Computed values

We ran r2SCAN on Sr2Au3Zn4Ga (space group P-4m2) and found that its imaginary dielectric function ε2 (interband only) at 0.5 eV is 82, its imaginary dielectric function ε2 (interband only) at 0.75 eV is 38, its imaginary dielectric function ε2 (interband only) at 1 eV is 36, its imaginary dielectric function ε2 (interband only) at 1.25 eV is 32, its imaginary dielectric function ε2 (interband only) at 1.5 eV is 28 and its imaginary dielectric function ε2 (interband only) at 2 eV is 17.
We ran r2SCAN on Mg3PtBi (space group P21/m) and found that its imaginary dielectric function ε2 (interband only) at 3 eV is 17 and its imaginary dielectric function ε2 (interband only) at 5 eV is 5.5.
When Au4InBi (space group Cmcm) is calculated with r2SCAN, the imaginary dielectric function ε2 (interband only) at 0.5 eV is 143, the imaginary dielectric function ε2 (interband only) at 0.75 eV is 91, the imaginary dielectric function ε2 (interband only) at 1 eV is 62, the imaginary dielectric function ε2 (interband only) at 1.25 eV is 43, the imaginary dielectric function ε2 (interband only) at 1.5 eV is 29 and the imaginary dielectric function ε2 (interband only) at 2 eV is 21.
We ran r2SCAN on Ca3AuGa3Ge2 (space group P-62m) and found that its imaginary dielectric function ε2 (interband only) at 3 eV is 15 and its imaginary dielectric function ε2 (interband only) at 5 eV is 6.2.
When SrIn6Sn4 (space group P-6m2) is calculated with r2SCAN, the imaginary dielectric function ε2 (interband only) at 3 eV is 12 and the imaginary dielectric function ε2 (interband only) at 5 eV is 2.4.
We ran r2SCAN on BaRh6Ge3Si (space group P-6m2) and found that its imaginary dielectric function ε2 (interband only) at 3 eV is 14 and its imaginary dielectric function ε2 (interband only) at 5 eV is 7.9.
We ran r2SCAN on BaCu3In3 (space group Pmmn) and found that its imaginary dielectric function ε2 (interband only) at 0.5 eV is 106, its imaginary dielectric function ε2 (interband only) at 0.75 eV is 71, its imaginary dielectric function ε2 (interband only) at 1 eV is 49, its imaginary dielectric function ε2 (interband only) at 1.25 eV is 35, its imaginary dielectric function ε2 (interband only) at 1.5 eV is 26 and its imaginary dielectric function ε2 (interband only) at 2 eV is 12.
We ran r2SCAN on Ca2Pt3InGe4 (space group P-4m2) and found that its imaginary dielectric function ε2 (interband only) at 3 eV is 11 and its imaginary dielectric function ε2 (interband only) at 5 eV is 7.0.
When La3Ga2Al (space group P4/mmm) is calculated with r2SCAN, the imaginary dielectric function ε2 (interband only) at 3 eV is 10 and the imaginary dielectric function ε2 (interband only) at 5 eV is 6.2.
When Ni2PdSb6 (space group P-31m) is calculated with r2SCAN, the imaginary dielectric function ε2 (interband only) at 3 eV is 16 and the imaginary dielectric function ε2 (interband only) at 5 eV is 5.7.
When Zr2O (space group P-31m) is calculated with r2SCAN, the imaginary dielectric function ε2 (interband only) at 3 eV is 15 and the imaginary dielectric function ε2 (interband only) at 5 eV is 8.5.
We ran r2SCAN+rVV10 on AuGeTe4 (space group C2/m) and found that its imaginary dielectric function ε2 (interband only) at 3 eV is 7.7 and its imaginary dielectric function ε2 (interband only) at 5 eV is 3.5.
We ran r2SCAN on Sr2MgAu (space group Amm2) and found that its imaginary dielectric function ε2 (interband only) at 3 eV is 2.5 and its imaginary dielectric function ε2 (interband only) at 5 eV is 3.5.
When BaMg2RhZn (space group P4/mmm) is calculated with r2SCAN, the imaginary dielectric function ε2 (interband only) at 0.5 eV is 8.4, the imaginary dielectric function ε2 (interband only) at 0.75 eV is 6.1, the imaginary dielectric function ε2 (interband only) at 1 eV is 4.8, the imaginary dielectric function ε2 (interband only) at 1.25 eV is 4.3, the imaginary dielectric function ε2 (interband only) at 1.5 eV is 5.8 and the imaginary dielectric function ε2 (interband only) at 2 eV is 12.
When RhPt5Sn2 (space group Pbam) is calculated with r2SCAN, the imaginary dielectric function ε2 (interband only) at 3 eV is 18 and the imaginary dielectric function ε2 (interband only) at 5 eV is 8.3.
When NbPdPtAl (space group P4mm) is calculated with r2SCAN, the imaginary dielectric function ε2 (interband only) at 3 eV is 12 and the imaginary dielectric function ε2 (interband only) at 5 eV is 11.